Sr6P3S (P21/c) / r2SCAN+rVV10 / formation energy -1.4 eV per atom
YLa3O6 (R-3), Y vacancy, 3a site (0, 0, 0), most favorable growth conditions for the defect / r2SCAN with HSE06 band edges (remark: further charges may be stable) / formation energy at the VBM for charge state +3 3.50 eV / formation energy at the VBM for charge state +2 3.52 eV / formation energy at the VBM for charge state +1 4.19 eV / formation energy at the VBM for charge state 0 5.11 eV / formation energy at the VBM for charge state -1 6.73 eV / formation energy at the VBM for charge state -3 9.82 eV
Nb6Mg3O11(01-11) surface (P-3m1), terminated by half a plane of Mg over Nb4O5, from the bulk band edges / r2SCAN meta-GGA / VBM depth below vacuum 3.6 eV
TiFeNiRh (Pmmm) / r2SCAN+SOC / titanium orbital moment m_orb for S ∥ a -0.008 μ_B / orbital magnetic moment of titanium with spins along the b axis -0.007 μ_B
HfTa2Si (Cmcm) / r2SCAN meta-GGA / 450 nm reflectance 51 % / 550 nm reflectance 51 % / 633 nm reflectance 54 % / 650 nm reflectance 54 %
Au2PtO5 (P-1) / r2SCAN meta-GGA (remark: the magnetic order is undecided) / net magnetic moment μ 0.0 μB per atom
Ca2Sb2S5 (P2_1/c), La on the Ca site, Wyck. 4e, frac. coords 0.33 0.23 0.17, defect's lowest-energy growth limit / r2SCAN+rVV10 with HSE06 band edges (remark: further charges may be stable) / formation energy at the VBM for charge state +1 -0.84 eV / formation energy at the VBM for charge state -1 3.23 eV
thortveitite-type In2Ge2O7 (C2/m), Ru substituting for In, 1 in 6 / BEEF-vdW (remark: doubtful: it includes the strain energy of another functional's geometry) / substitutional energy 3.2 eV